DFT results

According to r²SCAN, Rh7Yb4As6 (space group #229) has a D_calc of 10.7 g/cm³.
At the r2SCAN+rVV10 level, ZrO2/ZnO/In2O3-doped SnO2 glass (11.5 mol% ZrO2, 5.2 mol% ZnO and 4.7 mol% In2O3) (remark: a learned potential made the glass) shows a material density of 6.39 g/cm³.
At the r²SCAN level, non-crystalline Cu70Zr18Si12 (remark: a learned potential made the glass) shows a material density of 7.73 g/cm³.
According to r²SCAN, InReZr2 (space group #225) has a D_calc of 10.14 g/cm³, an energy above the convex hull of competing phases of 156 meV/atom, a cohesion energy of 5.58 eV per atom and an electronic density of states at the Fermi level N(EF) of 0.40 per eV per atom.
According to HSEsol, CuAg2SbTe4 (space group #121) has a D_calc of 6.25 g/cm³ and an energy above the convex hull of competing phases of 51 meV/atom.
According to r²SCAN, GaNaGe2O6 (space group #15) has a D_calc of 4.87 g/cm³, an energy above the convex hull of competing phases of -6 meV/atom and a cohesion energy of 4.82 eV per atom.
At the r2SCAN+rVV10 level, CuSbS (space group #62) shows a D_calc of 5.43 g/cm³, an energy above the convex hull of competing phases of 49 meV/atom and a cohesion energy of 3.51 eV per atom.
At the r²SCAN level, Au3Pd2Ba3 (space group #189) shows a D_calc of 8.39 g/cm³, an energy above the convex hull of competing phases of 59 meV/atom, a cohesion energy of 3.75 eV per atom and an electronic density of states at the Fermi level N(EF) of 0.62 per eV per atom.